Calculations on NdIrSb (I41md) with MS-B86bl yield a unit cell volume (Z = 4) of 287.7 Å³ and a volume per atom of 23.97 Å³. With PBE, we obtain for Al2AsBi (R3m) a unit-cell volume (hexagonal axes) of 339.0 Å³, a number of atoms in the cell of 12 and a volume per atom of 28.25 Å³. Calculations on sulvanite-type Cu3TaSe4 (P-43m) with r2SCAN+rVV10 yield a unit cell volume of 176.7 Å³ and a number of atoms in the cell of 8. With PBEsol, we obtain for CoAgIr (Imm2) a unit cell volume (6 atoms) of 84.05 Å³. With rSCAN, we obtain for Hf2TiC3 (I4/mmm) a cell volume V of 141.4 Å³ and a number of formula units Z of 2. Calculations on Sc2Hf3Si3C (P63/mcm) with r2SCAN yield a volume of the conventional unit cell (Z = 2) of 301.5 Å³ and a volume per atom of 16.75 Å³. Calculations on Mn4FeRu3Ni4In4 (P-43m) with r2SCAN yield a conventional cell volume of 229.9 Å³ and a number of formula units Z of 1. With LDA, we obtain for TiO2 (P42/nmc) a unit cell volume (Z = 2) of 55.98 Å³ and a volume per atom of 9.331 Å³. With SevenNet-l3i5+D3(BJ) (machine-learned potential), we obtain for AlInO2Cl2 (Pmm2) a unit cell volume of 104.1 Å³ and a number of atoms in the cell of 6. With r2SCAN, we obtain for AgAuS2 (C2/m) a cell volume (Z = 2) of 168.9 Å³ and a volume per atom of 21.11 Å³. With SCAN+rVV10, we obtain for KGaO2 (P63/mmc) a unit cell volume of 95.66 Å³ and a number of formula units Z of 2. With PET-OMat-S (machine-learned potential), we obtain for Pb2SbVO6 (P4/mmm) a unit cell volume of 133.3 Å³ and a number of atoms in the cell of 10. With MACE-MPA-0 (machine-learned potential), we obtain for TaCrP2 (P3m1) a unit-cell volume (Z = 1) of 70.59 Å³. Calculations on HfTa2VC3 (R3m) with HSE06 yield a unit-cell volume (hexagonal axes, Z = 3) of 252.1 Å³. With LDA, we obtain for Al4NP2As (Pmm2) a unit cell volume of 141.1 Å³, a number of formula units Z of 1 and a volume per atom of 17.64 Å³. With r2SCAN+D3, we obtain for Na2SiO3 (Cmc21) a cell volume (24 atoms) of 300.5 Å³. With SCAN+rVV10, we obtain for ordered PtPdTe3Se0.5S0.5 (Cm) a cell volume (24 atoms) of 538.2 Å³. With LDA, we obtain for ordered Cs0.5Rb0.5SnBr3 (R32) a unit cell volume (hexagonal axes) of 1059 Å³ and a number of atoms in the cell of 30. With r2SCAN, we obtain for BaZnAsF (P4/nmm) a unit cell volume (8 atoms) of 171.4 Å³. With MACE-MPA-0 (machine-learned potential), we obtain for LaP2O4I (P4/mmm) a unit cell volume of 122.0 Å³, a number of formula units Z of 1 and a volume per atom of 15.25 Å³. Calculations on Ta2Nb3Pd (Cmmm) with MACE-MPA-0 (machine-learned potential) yield a unit cell volume of 212.9 Å³, a number of formula units Z of 2 and a volume per atom of 17.74 Å³. Calculations on L10 MnGa (P4/mmm) with OFR2 yield a conventional cell volume of 25.96 Å³ and a number of atoms in the cell of 2. Calculations on Ti2NbV2Fe (C2/m) with r2SCAN yield a cell volume (12 atoms) of 180.0 Å³ and a volume per atom of 15.00 Å³. With PET-MAD-S 1.6 (machine-learned potential), we obtain for Pb2Mg3S4Se (R3m) a unit cell volume (hexagonal axes, Z = 3) of 829.9 Å³.